Formula & Space group & Case & Theory & Result \\
\hline
Be2TeSe & I-42d & electrons in the conduction band & r²SCAN with spin–orbit coupling & highest power factor over relaxation time (300 K) 9.4 ×10¹⁰ W/(m K² s); highest power factor over relaxation time (600 K) 26 ×10¹⁰ W/(m K² s); highest power factor over relaxation time (900 K) 45 ×10¹⁰ W/(m K² s) \\
SnSiSe4 & P-42c & - & r²SCAN with spin–orbit coupling & valence spin splitting 30 meV; conduction spin splitting 0.00 meV \\
KGdSe4 & P4/nbm & - & r²SCAN+rVV10 & field gradient Vzz (K) -0.83 ×10²¹ V/m²; field gradient's asymmetry (K) 0.00; quadrupole coupling size (K) 1.21 MHz; highest NQR line (K) 0.604 MHz; field gradient Vzz (Gd) 2.85 ×10²¹ V/m²; field gradient's asymmetry (Gd) 0.00 \\
yavapaiite-type BaGe(PO4)2 & - & electrons in the conduction band & r²SCAN with spin–orbit coupling & Seebeck coefficient at 600 K (doping 1e+18 per cm³) -551 μV/K; Seebeck coefficient at 600 K (doping 1e+19 per cm³) -355 μV/K; Seebeck coefficient at 600 K (doping 1e+20 per cm³) -184 μV/K; Seebeck coefficient at 600 K (doping 1e+21 per cm³) -93 μV/K \\